When C6H5IO [P2_1/c, No. 14] is calculated with r²SCAN+rVV10, the hydrostatic pressure coefficient of the energy gap is 9.4 meV/GPa, the calculated bandgap volume deformation potential αV is -0.15 eV, the calculated change in the smallest direct energy gap per unit volumetric strain is -1.59 eV and the bulk modulus of elasticity is 16.4 GPa.